{"compound": "TiNb3Mo", "space_group": "Cm, #8", "method": "DFT-r2SCAN", "Ti-site Vzz [×10²¹ V/m²]": -1.04, "ηQ(Ti)": 0.32, "absolute value of eQV_zz/h at the titanium nucleus [MHz]": 6.22, "position of the highest-frequency peak in the titanium NQR spectrum [MHz]": 1.32, "Mo-site Vzz [×10²¹ V/m²]": 2.48, "ηQ(Mo)": 0.65}
{"compound": "Rb5HfS4", "space_group": "Pmmn, #59", "method": "r2SCAN+rVV10", "Hf-site Vzz [×10²¹ V/m²]": 2.86, "ηQ(Hf)": 0.66, "absolute value of eQV_zz/h at the hafnium nucleus [MHz]": 233, "position of the highest-frequency peak in the hafnium NQR spectrum [MHz]": 47.5}
{"compound": "BaLa2Ge2S8", "space_group": "Cc", "method": "r2SCAN+rVV10", "Ba-site Vzz [×10²¹ V/m²]": 6.20, "ηQ(Ba)": 0.83, "absolute value of eQV_zz/h at the barium nucleus [MHz]": 35.4, "position of the highest-frequency peak in the barium NQR spectrum [MHz]": 19.6}
{"compound": "La3ZnN", "space_group": "R-3c", "method": "r2SCAN+rVV10", "La-site Vzz [×10²¹ V/m²]": -23.6, "ηQ(La)": 0.08, "absolute value of eQV_zz/h at the lanthanum nucleus [MHz]": 118, "position of the highest-frequency peak in the lanthanum NQR spectrum [MHz]": 25.2, "Zn-site Vzz [×10²¹ V/m²]": -2.53, "ηQ(Zn)": 0.00}
{"compound": "Sc4RuRh2Sn", "space_group": "R-3m, #166", "method": "DFT-r2SCAN", "Ru-site Vzz [×10²¹ V/m²]": 3.35, "ηQ(Ru)": 0.00, "absolute value of eQV_zz/h at the ruthenium nucleus [MHz]": 37.2, "position of the highest-frequency peak in the ruthenium NQR spectrum [MHz]": 11.2, "Rh-site Vzz [×10²¹ V/m²]": -1.85, "ηQ(Rh)": 0.00}
{"compound": "K2BaHgAs2", "space_group": "Pmc21, #26", "method": "r2SCAN+rVV10", "Ba-site Vzz [×10²¹ V/m²]": 12.2, "ηQ(Ba)": 0.09, "absolute value of eQV_zz/h at the barium nucleus [MHz]": 69.6, "position of the highest-frequency peak in the barium NQR spectrum [MHz]": 34.8}
{"compound": "C4H7ONICl", "space_group": "P-1", "method": "r2SCAN+rVV10", "O-site Vzz [×10²¹ V/m²]": 10.7, "ηQ(O)": 0.81, "absolute value of eQV_zz/h at the oxygen nucleus [MHz]": 6.65, "position of the highest-frequency peak in the oxygen NQR spectrum [MHz]": 1.81, "N-site Vzz [×10²¹ V/m²]": -7.91, "ηQ(N)": 0.05}
{"compound": "Ti3VSe6", "space_group": "R-3, #148", "method": "DFT-r2SCAN", "V-site Vzz [×10²¹ V/m²]": -0.33, "ηQ(V)": 0.00, "absolute value of eQV_zz/h at the vanadium nucleus [MHz]": 0.410, "position of the highest-frequency peak in the vanadium NQR spectrum [MHz]": 0.088, "Se-site Vzz [×10²¹ V/m²]": 3.21, "ηQ(Se)": 0.51}
{"compound": "scheelite LuNbO4", "method": "DFT-r2SCAN", "Lu-site Vzz [×10²¹ V/m²]": -2.77, "ηQ(Lu)": 0.00, "absolute value of eQV_zz/h at the lutetium nucleus [MHz]": 233, "position of the highest-frequency peak in the lutetium NQR spectrum [MHz]": 50.0, "Nb-site Vzz [×10²¹ V/m²]": 8.88, "ηQ(Nb)": 0.00}
{"compound": "HoMnO3", "space_group": "Pnma, #62", "method": "r2SCAN+U", "Mn-site Vzz [×10²¹ V/m²]": -1.02, "ηQ(Mn)": 0.48, "absolute value of eQV_zz/h at the manganese nucleus [MHz]": 8.14, "position of the highest-frequency peak in the manganese NQR spectrum [MHz]": 2.34}
{"compound": "C15H24Cl2FeN24O8", "space_group": "R3", "method": "r2SCAN+rVV10", "Fe-site Vzz [×10²¹ V/m²]": -0.44, "ηQ(Fe)": 0.00}
{"compound": "Na3VSiO4(BO3)", "space_group": "P21/m", "method": "r2SCAN+U", "V-site Vzz [×10²¹ V/m²]": 6.37, "ηQ(V)": 0.08, "absolute value of eQV_zz/h at the vanadium nucleus [MHz]": 8.01, "position of the highest-frequency peak in the vanadium NQR spectrum [MHz]": 1.72, "Si-site Vzz [×10²¹ V/m²]": 1.55, "ηQ(Si)": 0.60}
{"compound": "NiFe2(PO4)3", "space_group": "R-3c, #167", "method": "r2SCAN+U", "Ni-site Vzz [×10²¹ V/m²]": 0.12, "ηQ(Ni)": 0.00, "absolute value of eQV_zz/h at the nickel nucleus [MHz]": 0.488, "position of the highest-frequency peak in the nickel NQR spectrum [MHz]": 0.244, "Fe-site Vzz [×10²¹ V/m²]": 1.30, "ηQ(Fe)": 0.00}
{"compound": "Sr3ZnGa3", "space_group": "C2/m, #12", "method": "DFT-r2SCAN", "Zn-site Vzz [×10²¹ V/m²]": 4.92, "ηQ(Zn)": 0.07, "absolute value of eQV_zz/h at the zinc nucleus [MHz]": 14.5, "position of the highest-frequency peak in the zinc NQR spectrum [MHz]": 4.35}
{"compound": "AgZnF6", "space_group": "P-31c", "method": "DFT-r2SCAN", "Ag-site Vzz [×10²¹ V/m²]": -14.9, "ηQ(Ag)": 0.29, "Zn-site Vzz [×10²¹ V/m²]": -4.08, "ηQ(Zn)": 0.43, "absolute value of eQV_zz/h at the zinc nucleus [MHz]": 12.0, "position of the highest-frequency peak in the zinc NQR spectrum [MHz]": 3.49}
{"compound": "Mg4AgAl", "space_group": "I422, #97", "method": "DFT-r2SCAN", "Al-site Vzz [×10²¹ V/m²]": -0.63, "ηQ(Al)": 0.00, "absolute value of eQV_zz/h at the aluminum nucleus [MHz]": 2.23, "position of the highest-frequency peak in the aluminum NQR spectrum [MHz]": 0.668}